Calculated properties

RuB in P-6m2 by r2SCAN, from the optical spectrum -> Drude plasma energy ħω_p 5.98 eV
tetragonal TeSe in P4/nmm, wavelength: 633, thickness: 10 by r2SCAN, from the optical spectrum -> Drude plasma energy ħω_p 5.43 eV
hexagonal CsCu3Se3 in P63/mcm by r2SCAN+rVV10, from the optical spectrum -> Drude plasma energy ħω_p 3.41 eV
KCuMnSe3 in P21/m by r2SCAN, from the optical spectrum -> Drude plasma energy ħω_p 1.72 eV
Hf3Cu4Si4 in Immm by r2SCAN, from the optical spectrum -> Drude plasma energy ħω_p 3.66 eV